{"compound": "BaSr2Ca3", "space_group": "P4/mmm, no. 123", "system": "(110) face, 6.5 Å thick film", "method": "r2SCAN", "remark": "doubtful: the cells may differ in a second way, such as a distortion that only some of them made, so their differences needn't come from the stated change", "film thickness measured between the outermost atomic centers [Å]": 4.634}
{"compound": "HfNiRhPd", "space_group": "Pmmm, no. 47", "method": "r2SCAN + SOC", "orbital moment μL of Hf for spins parallel to the a axis [μB]": -0.005, "orbital moment μL of Ni for spins parallel to the a axis [μB]": 0.035}